Crystal	Space group	Functional	Result
monoclinic Cr<sub>3</sub>Te<sub>2</sub>S<sub>2</sub>	C2/m, #12	DFT (r2SCAN)	unit-cell volume 301.7 Å³; number of formula units Z 2
Bi2O2Te	I4/mmm	SG4	unit-cell volume 197.0 Å³; number of atoms in the cell 10; volume per atom 19.70 Å³
orthorhombic NbRh<sub>5</sub>	Cmmm, #65	DFT (PBEsol)	unit-cell volume 168.1 Å³; number of formula units Z 2
trigonal Pb<sub>2</sub>ZrO<sub>6</sub>	P-3m1, #164	MACE-MPA-0 (machine-learned potential)	unit-cell volume (Z = 1) 113.1 Å³